formula  symmetry  method  total spin moment per formula unit [μB]
Rb2K2ZrPo4  P-42c  DFT (r2SCAN)  0.00